KCu4S3 in P4/mmm; DFT-LDA; unit cell volume (Z = 1) 127.7 Å³; volume per atom 15.96 Å³
Cd4S2SeTe in I-4; Stillinger-Weber (force field); volume of the unit cell 442.3 Å³; number of formula units Z 2; volume per atom 27.65 Å³
InGa3PAs3 in R3m; r²SCAN+D4; unit cell volume (hexagonal axes) 557.3 Å³; number of atoms in the cell 24; volume per atom 23.22 Å³
copper tantalum selenide in P-43m; GGA-PBEsol; unit cell volume 175.8 Å³; number of formula units Z 1
CsCl-type iron monoaluminide; DFT-LDA; unit cell volume (2 atoms) 22.46 Å³
Na2PbCuBr6 in Fm-3m; GGA-PBEsol; cell volume (40 atoms) 1237 Å³
CoNiAs in P4/nmm; r²SCAN; cell volume (6 atoms) 73.02 Å³
SnGe5 in Imm2; DFT-LDA; volume of the conventional unit cell 282.7 Å³; number of formula units Z 2
TiW3C2N2 in P3m1; r²SCAN; volume of the conventional unit cell (8 atoms) 81.98 Å³
LaNiSnH2 in P6_3/mmc; r²SCAN; conventional cell volume 148.0 Å³; number of formula units Z 2
Rb2Na4AsP in Pmm2; PET-MAD-S 1.6 (machine-learned potential); cell volume 241.6 Å³; number of formula units Z 1
SrEuPd2As2 in Imm2; MACE-MPA-0 (machine-learned potential); unit cell volume (24 atoms) 557.6 Å³
TlTaOI4 in C2; r²SCAN+rVV10; unit-cell volume (14 atoms) 446.9 Å³; volume per atom 31.92 Å³
W4Pd2C3 in P6_3/mmc; r²SCAN; unit cell volume (Z = 2) 217.8 Å³
Cu2O in Pn-3m; revPBE+D3; unit cell volume 79.77 Å³; number of formula units Z 2
Li6NBr3 in P21/c; r²SCAN; unit cell volume 354.6 Å³; number of atoms in the cell 20